First-principles data

Within r2SCAN+rVV10, a-Al0.44Y0.23Hf0.19Ti0.14O1.665 (remark: a learned potential made the glass) is found to have a density of 5.146 g/cm³, a modulus of elasticity in tension of 138.090 GPa, a mean cationic coordination number ⟨CN⟩ of 5.524, a bond length (mean) of 2.030 Å and a formation energy of -3.504 eV per atom.

MgIrAuZn (space group Pmmm) was studied in DFT-r2SCAN, where its DOS(EF) equals 0.24 per eV per atom.

Within r2SCAN+rVV10, Rb2HoTmSe4 (space group P2/m) is found to have an electron band mass of 0.51 m₀.

Ge2SiAs2 (space group C2/m) was studied in r2SCAN0, where its net magnetic moment μ equals 0.00 μB per atom.

Within r2SCAN+rVV10, YInSe3 (space group P3m1) (at 600 K) is found to have a median vg (heat carriers, highest-κ direction) of 1.5 km/s and a median lifetime of heat-carrying phonons along the direction of highest thermal conductivity of 9.2 ps.

Within DFT-r2SCAN, Y2ZrCu4Si4 (space group Immm) is found to have an yttrium 4d occupation number per atom of 2.4, an yttrium 4d band centre (filled states only, Fermi level at zero) of -3.12 eV, a zirconium 4d occupation number per atom of 3.1, a zirconium 4d band centre (filled states only, Fermi level at zero) of -2.42 eV, a copper 3d occupation number per atom of 9.7 and a copper 3d band centre (filled states only, Fermi level at zero) of -3.79 eV.

Within G0W0 with spin-orbit coupling, PbF2 (space group I4_1/amd) is found to have a calculated band-gap energy of 6.25 eV. Measurements on PbF2 (cubic, Fm-3m) find a band gap of 5.0 eV.

Within r2SCAN+rVV10, Pb5Te2I6 (space group C2/m) is found to have a calculated band-gap energy of 1.12 eV.